Simulation summary

compound; symmetry; case; experiment; method; remark; result
KMnF3; I4/mcm; -; KMnF3 (cubic, Pm-3m): standard entropy = 38.02 cal/(mol K) (298.15 K, S-S0, from heat capacity measured at 80-300 K); r2SCAN+U; -; "vib. entropy (50 K) 16.0 J/(mol K); vib. entropy (100 K) 52.0 J/(mol K); vib. entropy (200 K) 112.5 J/(mol K); vib. entropy (298 K) 155.5 J/(mol K); vib. entropy (600 K) 238.0 J/(mol K); vib. entropy (1000 K) 300.5 J/(mol K)"
calcium platinum silicide (Ca₂PtSi₂); C2/m; -; -; DFT (r2SCAN); -; "formation energy relative to the convex hull 100 meV/atom; E_coh 4.62 eV atom⁻¹; DOS at E_F 0.39 per eV per atom; bare linear specific-heat coefficient γ_b 4.60 mJ/(mol K²); D_calc 5.28 g/cm³; ΔH_f (incl. SOC) -0.777 eV atom⁻¹"
Ir3NiAu; P2/c; 2 + 2 superlattice; -; PBEsol+DMFT; -; Sommerfeld parameter γ 19.470 mJ/(mol K²)
cadmium diarsenide (CdAs2); I4₁22; at 1.5 GPa; -; DFT-PBEsol; -; "lowest zone-centre optic mode frequency (negative when imaginary) 48.17 cm-1; directionally averaged linear coefficient of thermal expansion (CTE) at 300 K 5.289 10⁻⁶/K; heat-capacity-weighted average of the mode Grüneisen parameters at 300 K 0.489; C_P(T = 300 K) 71.40 J/(mol K); third-law entropy at 298.15 K 119.04 J/(mol K)"
Cu₁₁Sb₃ alloyed with Ni at 4 of 22 Cu positions; -; -; -; DFT (r2SCAN); -; "volume change relative to the constituent elements -13.4 %; formation enthalpy 0.0414 eV/atom; E_hull (compound itself excluded from the hull) 0.12 eV/atom"
ordered Ba₀.₅Ca₀.₅Se; P4/mmm; -; -; DFT (r2SCAN); -; "directionally averaged linear coefficient of thermal expansion (CTE) at 300 K 17.94 10⁻⁶/K; heat-capacity-weighted average of the mode Grüneisen parameters at 300 K 1.872; C_P(T = 300 K) 50.04 J/(mol K); third-law entropy at 298.15 K 85.74 J/(mol K)"
SrSF; Cmce; -; -; DFT (r2SCAN); -; "C_V,m at 50 K 16.8 J/(mol K); C_V,m at 100 K 42.3 J/(mol K); C_V,m at 200 K 62.4 J/(mol K); C_V,m at 298 K 68.7 J/(mol K); C_V,m at 600 K 73.2 J/(mol K); C_V,m at 1000 K 74.1 J/(mol K)"
strontium peroxide (SrO2); I4/mmm; -; heat capacity = 16.5 cal/(mol K) (298.15 K); DFT (r2SCAN); -; "C_V,m at 50 K 17.4 J/(mol K); C_V,m at 100 K 40.2 J/(mol K); C_V,m at 200 K 57.6 J/(mol K); C_V,m at 298 K 63.9 J/(mol K); C_V,m at 600 K 70.8 J/(mol K); C_V,m at 1000 K 73.2 J/(mol K)"
ScZr₂Fe₉ intermetallic; R3̄m; -; -; DFT (r2SCAN); -; "formation energy relative to the convex hull 40 meV/atom; E_coh 4.90 eV atom⁻¹; DOS at E_F 0.50 per eV per atom; bare linear specific-heat coefficient γ_b 14.3 mJ/(mol K²); D_calc 7.06 g/cm³"
titanium aluminum antimonide (Ti₁₀Al₃Sb₃); P6̄2m; -; -; PBEsol+DMFT at 600 K with a fixed double counting; -; "magnetic-ion contribution to the states at the poorer edge of the DMFT gap (0 if there is no gap or a wide band sets it) 0.00 %; electronic heat capacity coefficient by DMFT 36.3 mJ/(mol K²)"
Mo₄₄W₆B₄₀N₁₀ glass (at.%); -; -; -; DFT (r2SCAN); a learned potential made the glass; "electronic density of states at the Fermi energy 0.42 per eV per atom; noninteracting Sommerfeld coefficient 1.19 ×10⁻⁴ k_B/K per atom"
LaAu3Zn9; C2/m; -; -; DFT (r2SCAN); -; "formation energy relative to the convex hull 99 meV/atom; E_coh 2.38 eV atom⁻¹; DOS at E_F 0.40 per eV per atom; bare linear specific-heat coefficient γ_b 12.3 mJ/(mol K²); D_calc 9.98 g/cm³; ΔH_f (incl. SOC) -0.285 eV atom⁻¹"
scandium titanium zinc nitride (Sc₂TiZnN); P4/mmm; -; -; PBEsol+DMFT; -; Sommerfeld parameter γ 6.350 mJ/(mol K²)
MgYAu2; Fm-3m; -; -; DFT (LDA); -; "lowest zone-centre optic mode frequency (negative when imaginary) 61.75 cm-1; directionally averaged linear coefficient of thermal expansion (CTE) at 300 K 14.01 10⁻⁶/K; heat-capacity-weighted average of the mode Grüneisen parameters at 300 K 2.103; C_P(T = 300 K) 100.28 J/(mol K); third-law entropy at 298.15 K 179.88 J/(mol K)"
Sc2Hf2BiSb; I4mm; -; -; DFT (r2SCAN); -; "formation energy relative to the convex hull 84 meV/atom; E_coh 4.87 eV atom⁻¹; DOS at E_F 0.92 per eV per atom; bare linear specific-heat coefficient γ_b 13.02 mJ/(mol K²); D_calc 9.25 g/cm³; ΔH_f (incl. SOC) -0.582 eV atom⁻¹"
Si₀.₉₃Zr₀.₀₇O₀.₁₈N₁.₂₁ glass; -; -; -; r2SCAN+rVV10; a learned potential made the glass; "phonon entropy at 300 K 1.29 k_B per atom; energy of zero-point motion 108 meV/atom"
manganese titanium sulfide (Mn₃TiS₆); R3; -; -; DFT (r2SCAN); -; "vib. entropy (50 K) 20 J/(mol K); vib. entropy (100 K) 81 J/(mol K); vib. entropy (200 K) 202 J/(mol K); vib. entropy (298 K) 290 J/(mol K); vib. entropy (600 K) 456 J/(mol K); vib. entropy (1000 K) 582 J/(mol K)"
ordered Hg₀.₅Zn₀.₅Se; Pna2₁; -; -; r2SCAN+rVV10; -; "C_V,m at 50 K 21.6 J/(mol K); C_V,m at 100 K 36.6 J/(mol K); C_V,m at 200 K 45.6 J/(mol K); C_V,m at 298 K 47.8 J/(mol K); C_V,m at 600 K 49.4 J/(mol K); C_V,m at 1000 K 49.8 J/(mol K)"
PdTeSe₂; P2/c; -; -; DFT (r2SCAN); -; "formation energy relative to the convex hull 94 meV/atom; E_coh 3.01 eV atom⁻¹; DOS at E_F 0.51 per eV per atom; bare linear specific-heat coefficient γ_b 4.80 mJ/(mol K²); D_calc 6.68 g/cm³; ΔH_f (incl. SOC) -0.158 eV atom⁻¹"
ScMg2Zr; P4mm; -; -; DFT (r2SCAN); -; "formation energy relative to the convex hull 0.0 meV/atom; E_coh 3.34 eV atom⁻¹; DOS at E_F 0.39 per eV per atom; bare linear specific-heat coefficient γ_b 3.68 mJ/(mol K²); D_calc 3.31 g/cm³"
Ba7Sc(BO3)6; R-3; -; -; DFT (r2SCAN); -; "C_V,m at 50 K 154 J/(mol K); C_V,m at 100 K 317 J/(mol K); C_V,m at 200 K 477 J/(mol K); C_V,m at 298 K 566 J/(mol K); C_V,m at 600 K 704 J/(mol K); C_V,m at 1000 K 758 J/(mol K)"
Zr2MoMg; P4/mmm; -; -; PBEsol+DMFT; -; Sommerfeld parameter γ 8.884 mJ/(mol K²)
MnFeNi2B3; Pnma; -; -; r2SCAN, harmonic, at constant volume; -; constant-volume heat capacity at 298 K (r2SCAN, harmonic approximation) 133.0 J/(mol K)
VCrFe₂ intermetallic; F4̄3m; (110) surface, d_slab = 4.0 Å; -; PBEsol+DMFT; -; Sommerfeld parameter γ 53.08 mJ/(mol K²)
Ni₆CuZn₅ intermetallic; Immm; -; -; DFT (r2SCAN); -; "formation energy relative to the convex hull 6 meV/atom; E_coh 3.47 eV atom⁻¹; DOS at E_F 0.28 per eV per atom; bare linear specific-heat coefficient γ_b 7.9 mJ/(mol K²); D_calc 8.99 g/cm³"
tantalum cobalt telluride (TaCoTe₂); P2₁/c; -; -; PBEsol+DMFT; -; Sommerfeld parameter γ 6.980 mJ/(mol K²)
MgHf₂Au₆ intermetallic; C2/m; -; -; DFT (r2SCAN); -; "formation energy relative to the convex hull 16 meV/atom; E_coh 4.45 eV atom⁻¹; DOS at E_F 0.31 per eV per atom; bare linear specific-heat coefficient γ_b 6.57 mJ/(mol K²); D_calc 15.85 g/cm³; ΔH_f (incl. SOC) -0.595 eV atom⁻¹"
MgCoIn intermetallic; Pmmm; -; -; DFT (r2SCAN); -; "formation energy relative to the convex hull 142 meV/atom; E_coh 2.89 eV atom⁻¹; DOS at E_F 0.13 per eV per atom; bare linear specific-heat coefficient γ_b 0.90 mJ/(mol K²); D_calc 5.73 g/cm³"
titanium cobalt phosphide (TiCoP); Pnma; -; -; DFT (r2SCAN); -; "C_V,m at 50 K 4.8 J/(mol K); C_V,m at 100 K 24.9 J/(mol K); C_V,m at 200 K 52.8 J/(mol K); C_V,m at 298 K 63.3 J/(mol K); C_V,m at 600 K 71.7 J/(mol K); C_V,m at 1000 K 73.8 J/(mol K)"
BaScMgBi₂ intermetallic; I4̄m2; -; -; r2SCAN+rVV10; -; "formation energy relative to the convex hull 67 meV/atom; E_coh 3.46 eV atom⁻¹; DOS at E_F 0.49 per eV per atom; bare linear specific-heat coefficient γ_b 5.75 mJ/(mol K²); D_calc 6.49 g/cm³; ΔH_f (incl. SOC) -0.770 eV atom⁻¹"
Ta₂NbPt intermetallic; Fm3̄m; -; -; PBEsol+DMFT; -; Sommerfeld parameter γ 9.420 mJ/(mol K²)
titanium gallium silicide (Ti₅Ga₂Si₂); Cmce; -; -; DFT (r2SCAN); -; "formation energy relative to the convex hull 68 meV/atom; E_coh 4.89 eV atom⁻¹; DOS at E_F 0.71 per eV per atom; bare linear specific-heat coefficient γ_b 15.03 mJ/(mol K²); D_calc 5.04 g/cm³"